CaLaY2Fe (P4/mmm) was studied in DFT-r2SCAN, where its cell volume (Z = 1) equals 163.4 Å³ and its volume per atom equals 32.69 Å³. Within EAM (force field), Pt2Ag (P-3m1) is found to have a cell volume (3 atoms) of 46.02 Å³. Within vdW-DF-cx, AgTaS$_2$ (P6$_3$mc) is found to have a unit cell volume (8 atoms) of 141.8 Å³. Within DFT-r2SCAN, SrCsSb$_2$As$_2$ (Pm) is found to have a unit cell volume of 203.6 Å³ and a number of atoms in the cell of 6. Within DFT (LDA), ZnCdS$_2$ (P3m1) is found to have a unit-cell volume of 85.65 Å³, a number of atoms in the cell of 4 and a volume per atom of 21.41 Å³. Within DFT-r2SCAN, NbCuO$_3$ (R3c) is found to have a volume of the unit cell (hexagonal axes) of 332.7 Å³, a number of atoms in the cell of 30 and a volume per atom of 11.09 Å³. MgCd3SeTe2S (Pm) was studied in DFT-HSE06, where its cell volume V equals 244.6 Å³, its number of formula units Z equals 1 and its volume per atom equals 30.58 Å³. LiNa$_5$As$_2$ (Pmmn) was studied in DFT-PBE, where its cell volume equals 380.2 Å³, its number of formula units Z equals 2 and its volume per atom equals 23.76 Å³. Within r2SCAN+rVV10, In$_2$SbTe$_5$ (C2/m) is found to have a unit cell volume (Z = 4) of 1117 Å³ and a volume per atom of 34.92 Å³. Within r2SCAN+rVV10, GeSb (R$\bar{3}$m) is found to have a unit cell volume (hexagonal axes) of 350.0 Å³, a number of atoms in the cell of 12 and a volume per atom of 29.17 Å³. Within DFT-r2SCAN, MgSc$_2$N (P6$_3$/mmc) is found to have a cell volume V of 142.3 Å³ and a number of atoms in the cell of 8. Within DFT-r2SCAN, RhAgTe$_4$ (P2$_1$/c) is found to have a conventional cell volume of 307.1 Å³ and a number of atoms in the cell of 12. Within optB86b-vdW, cubic SrHfO3 (Pm-3m) is found to have a unit-cell volume of 69.64 Å³, a number of formula units Z of 1 and a volume per atom of 13.93 Å³. CdSiO$_3$ (C2/m) was studied in MACE-MPA-0 (machine-learned potential), where its unit cell volume (Z = 4) equals 248.7 Å³. Within DFT-PBEsol, AlPt$_2$ (P6$_3$/mmc) is found to have a unit cell volume of 87.53 Å³, a number of atoms in the cell of 6 and a volume per atom of 14.59 Å³. IrCo$_2$Mn (P4/mmm) was studied in DFT-r2SCAN, where its volume of the conventional unit cell (Z = 1) equals 50.92 Å³. Within Tersoff (force field), SiC (Cm) is found to have a volume of the unit cell (16 atoms) of 176.8 Å³. AgLaCaS$_2$Se (Cmcm) was studied in DFT-PBEsol, where its cell volume (Z = 4) equals 579.0 Å³. K2O (R-3m) was studied in HISS+SOC, where its cell volume (hexagonal axes) equals 481.8 Å³ and its number of formula units Z equals 6. Ga$_7$As$_6$Bi (I$\bar{4}$m2) was studied in DFT-PBEsol, where its volume of the conventional unit cell (28 atoms) equals 667.1 Å³ and its volume per atom equals 23.83 Å³. Within rev-vdW-DF2, mitrofanovite Pt$_3$Te$_4$ is found to have a unit cell volume (hexagonal axes, Z = 3) of 501.6 Å³ and a volume per atom of 23.89 Å³. Within DFT-PBEsol, BeCuN (P2$_1$/c) is found to have a cell volume V of 119.2 Å³, a number of atoms in the cell of 12 and a volume per atom of 9.930 Å³. Within DFT (LDA), CoP$_4$ (Immm) is found to have a unit cell volume of 139.6 Å³ and a number of formula units Z of 2. Within DFT-HSE06, Ruddlesden–Popper Ta$_2$SrK$_2$O$_7$ is found to have a cell volume of 345.6 Å³ and a number of atoms in the cell of 24.